Calculated properties

hematite (Fe2O3) was studied in r2SCANh, where its volume of the unit cell (hexagonal axes) equals 299.1 Å³ and its number of formula units Z equals 6.
Within r2SCANh, BaTiOF4 (No. 5) is found to have a volume of the unit cell of 198.1 Å³ and a number of formula units Z of 2.
Within DFT-r2SCAN, NaTaTeO6 (No. 4) is found to have a volume of the unit cell (18 atoms) of 219.2 Å³ and a volume per atom of 12.18 Å³.
Within PET-OMat-S (machine-learned potential), CdSnN2 (No. 122) is found to have a volume of the unit cell (16 atoms) of 258.0 Å³.
Within DFT-r2SCAN, Sr2CuP2 (C2/m) is found to have a volume of the unit cell of 459.4 Å³ and a number of formula units Z of 4.
Ta4TiVN6 (P-6) was studied in DFT (LDA), where its volume of the unit cell (12 atoms) equals 126.3 Å³ and its volume per atom equals 10.53 Å³.
Within DFT-r2SCAN, CaTeO4 (Pbcn) is found to have a volume of the unit cell of 331.0 Å³ and a number of formula units Z of 4.
β-Hg(IO3)2 was studied in HSE06+D3, where its volume of the unit cell equals 285.5 Å³ and its number of atoms in the cell equals 18.
Within PET-OMAD-S (machine-learned potential), Hf4NbN4 (I4/m) is found to have a volume of the unit cell of 221.8 Å³, a number of atoms in the cell of 18 and a volume per atom of 12.32 Å³.
Within r2SCANh, La2PH3 (No. 164) is found to have a volume of the unit cell (6 atoms) of 98.04 Å³.
Within DFT-r2SCAN, ZrO2 (No. 137) is found to have a volume of the unit cell of 67.81 Å³, a number of formula units Z of 2 and a volume per atom of 11.30 Å³.
Within r2SCAN+rVV10, C18H18N2O8 (No. 2) is found to have a volume of the unit cell of 402.5 Å³ and a number of atoms in the cell of 46.
Within r2SCAN+U, ilmenite NiTiO3 (No. 148) is found to have a volume of the unit cell (hexagonal axes, 30 atoms) of 303.9 Å³.
Within DFT-PBE, Co4B3 (No. 15) is found to have a volume of the unit cell (28 atoms) of 232.2 Å³.
brucite (MgH2O2) was studied in r2SCAN+D3(BJ), where its volume of the unit cell equals 38.50 Å³ and its number of formula units Z equals 1.
Within DFT-r2SCAN, Mg2Ir5AlB2 (P4/mbm) is found to have a volume of the unit cell (20 atoms) of 257.2 Å³ and a volume per atom of 12.86 Å³.